Compound & Symmetry & Functional & Result \\
\hline
Al$_{2}$SnTe$_{4}$ & I4, #79 & r²SCAN & volume of the unit cell (14 atoms) 465.5 Å³ \\
rhombohedral molybdenum diboride & - & r²SCAN+rVV10 & volume of the unit cell (hexagonal axes, Z = 6) 163.6 Å³ \\
GeSi4 & I-4m2 & GGA-PBEsol & conventional cell volume 410.3 Å³; number of formula units Z 4 \\
SrCaMgSbAs & Cmc2$_{1}$, #36 & r²SCAN+rVV10 & volume of the unit cell 569.8 Å³; number of atoms in the cell 20; volume per atom 28.49 Å³ \\
C$_{9}$H$_{17}$NO$_{2}$ & P$\bar{1}$, #2 & r²SCAN+rVV10 & volume of the unit cell 457.0 Å³; number of atoms in the cell 58 \\
Cr & Im-3m & optB86b-vdW & volume of the unit cell 22.88 Å³; number of atoms in the cell 2; volume per atom 11.44 Å³ \\
monoclinic cobalt monogermanide & - & r²SCAN & unit cell volume 207.5 Å³; number of formula units Z 8; volume per atom 12.97 Å³ \\
ordered Na$_{0.75}$Li$_{0.25}$Br & P$\bar{4}$3m, #215 & MS2 & conventional cell volume (8 atoms) 256.5 Å³; volume per atom 32.06 Å³ \\
SrCd2InSn & Fmm2 & PET-OMAD-S (machine-learned potential) & cell volume 536.1 Å³; number of atoms in the cell 20 \\
NbWCr$_{2}$N$_{2}$ & P4/nmm, #129 & SevenNet-l3i5 (machine-learned potential) & unit-cell volume 132.8 Å³; number of formula units Z 2 \\
scandium sesquioxide & C2/m, #12 & r²SCANh & unit cell volume (20 atoms) 239.3 Å³ \\
monoclinic CsRbHfWB2O9 & P21, #4 & r²SCAN & unit cell volume (30 atoms) 545.1 Å³ \\